Rh<sub>2</sub>Si (space group Pnma, No. 62) by r²SCAN → elastic constant (C11) 247 GPa, elastic constant (C12) 192 GPa, elastic constant (C13) 226 GPa, elastic constant (C22) 375 GPa, elastic constant (C23) 211 GPa, elastic constant (C33) 370 GPa
Ba<sub>2</sub>PtRhSr<sub>6</sub> (space group Fm-3m, No. 225) by r²SCAN → mean Bader charge (Ba) 0.29 e, mean Bader charge (Sr) 0.95 e, mean Bader charge (Rh) -3.04 e, mean Bader charge (Pt) -2.72 e
CaO<sub>6</sub>Sc<sub>2</sub>Ti (space group R3, No. 146) by r2SCAN+D3(BJ)-ATM (remark: doubtful) → mean electron mass 4.70 m_e
Ir<sub>6</sub>Ni<sub>5</sub>W (space group Immm, No. 71) by r²SCAN → states at the Fermi level per eV per atom of its element (W 5d) 0.38, states at the Fermi level per eV per atom of its element (Ni 3d) 0.80, states at the Fermi level per eV per atom of its element (Ir 5d) 0.87
Fe<sub>3</sub>TaTi<sub>2</sub> (space group P4/mmm, No. 123) by r²SCAN → field gradient Vzz (Ti) 0.09 ×10²¹ V/m², field gradient's asymmetry (Ti) 0.00, quadrupole coupling size (Ti) 0.555 MHz, highest NQR line (Ti) 0.119 MHz, field gradient Vzz (Ta) 7.90 ×10²¹ V/m², field gradient's asymmetry (Ta) 0.00
Cs2Li2SnCl6 (space group C2/m) by r2SCAN+rVV10 shifted to the HSE06 gap → onset of direct absorption at 1 per μm 4.46 eV, calculated onset above band gap 0.25 eV, onset of direct absorption at 10 per μm 4.59 eV, direct absorption at 589 nm 0.00 per μm, efficiency of an ideal solar cell 0.5 μm thick by direct absorption 0.0 %
CdO<sub>5</sub>RhSr<sub>2</sub> (space group Immm, No. 71) by vdW-DF2 → energy of formation -1.93 eV/atom
Al<sub>4</sub>Ga<sub>3</sub>Ta<sub>2</sub> (space group C2/m, No. 12) by r²SCAN → unscreened plasma energy of free electrons 3.14 eV, least unscreened plasma energy over polarisations 2.81 eV, lowest plasmon 17.34 eV, sunlight absorbed by an opaque piece 46 %, daylight through a 10 nm film 14 %, width of hyperbolic range 0.00 eV
BV<sub>2</sub> (space group Fddd, No. 70) by r²SCAN → energy of formation -0.60 eV/atom
xenotime-type lutetium arsenate by r²SCAN → bulk over shear modulus 2.23, longitudinal sound speed 5.92 km/s, transverse sound speed 3.13 km/s, mean sound speed 3.50 km/s, Debye temperature 448 K, minimum lattice thermal conductivity 1.3 W/(m K)
Cu<sub>2</sub>PtTi (space group P2<sub>1</sub>/m, No. 11) by r²SCAN → elastic constant (C44) 46.7 GPa, elastic constant (C55) 55.2 GPa, elastic constant (C66) 52.9 GPa, elastic constant (C15) -1.6 GPa, elastic constant (C25) 14.8 GPa, elastic constant (C35) 3.5 GPa
Al<sub>2</sub>Au<sub>4</sub>Zn (space group Pbam, No. 55) by r²SCAN → colour CIELAB (L*) 83, colour CIELAB (a*) 0.00, colour CIELAB (b*) -3, colour CIELAB (C*) 3